Calculated properties

Calculations on WN [P63mc, No. 186] with vdW-DF yield a volume of the unit cell of 48.93 Å³ and a number of formula units Z of 2.
Calculations on Cd3Hg3SSe5 [P3m1] with PBEsol yield a volume of the unit cell of 336.7 Å³, a number of formula units Z of 1 and a volume per atom of 28.06 Å³.
With r²SCAN, we obtain for Li2Ge [Cmcm, No. 63] a volume of the unit cell of 182.8 Å³, a number of atoms in the cell of 12 and a volume per atom of 15.23 Å³.
With PBE, we obtain for hcp Pd a volume of the unit cell of 30.78 Å³ and a number of atoms in the cell of 2.